Computed values

Hf₂ZrTe₃H₆ (Cm) by HSE06 → calculated Eg (direct) 1.263 eV
Bi₄Sb₂S₃ (P3̄m1) by r2SCAN+rVV10 → calculated Eg (direct) 0.821 eV
Sc₅Al₃N₈ (P4mm) by optB88-vdW → calculated Eg (direct) 0.309 eV
K₂NaH₂F (Cm), under biaxial strain of -1.2% in the (001) plane by GW (G₀W₀@r2SCAN) → calculated Eg (direct) 6.526 eV